Calculated properties

r2SCAN meta-GGA run on CuPdTeO6 in C2/c, temperature: 300 K finished: κ_lat = 11 W m⁻¹ K⁻¹, κ_lat without phonon-isotope scattering = 11 W m⁻¹ K⁻¹, phonon thermal conductivity for a grain size of 100 nm = 7.0 W m⁻¹ K⁻¹, thermal diffusivity of the lattice = 4.1 mm²/s, isochoric volumetric heat capacity = 2.72 MJ/(m³ K), anharmonic linewidth/frequency (heat-capacity-weighted, %) = 0.93